rhombohedral Ba₂Mg₆ZnAl (R3̄m) / r2SCAN / spectral width of the hyperbolic regime 0.00 eV / ⟨ε_2^inter⟩ (800–2500 nm) 43
orthorhombic RbBr·H₂O (Pmma) / HSE06 / calculated band gap of the monolayer 4.07 eV
tetragonal La₅Sn₂As (I4/mcm) / r2SCAN / stiffness matrix element C11 89.2 GPa / stiffness matrix element C12 26.9 GPa / stiffness matrix element C13 33.2 GPa / stiffness matrix element C33 50.7 GPa / stiffness matrix element C44 18.5 GPa / stiffness matrix element C66 25.4 GPa
thortveitite-type Sc₂Ge₂O₇, silver at the germanium position, 1 of 6 replaced / MS1 / calculated maximum gap around the Fermi energy 2.669 eV / calculated occupied-unoccupied gap 0.963 eV